{"compound": "AlInP₂ (100) [zincblende (110)]/GaAs (110) heterojunction", "method": "DFT-HSE06", "remark": "not checked against measurements", "valence band step from the substrate to the film [eV]": -0.63, "conduction band step from the substrate to the film [eV]": 0.22, "measured": "the interface of GaAs with In0.5Al0.5P: valence band offset = 0.62 eV (GaAs's edge is the higher), conduction band offset = 0.31 eV (In0.5Al0.5P's edge is the higher)"}
{"compound": "Fm-3m LiF(100) on Pm-3m CsHgF3(100)", "method": "r²SCAN+rVV10 with HSE06 band edges", "valence band step from the substrate to the film [eV]": -2.20, "conduction band step from the substrate to the film [eV]": 7.32}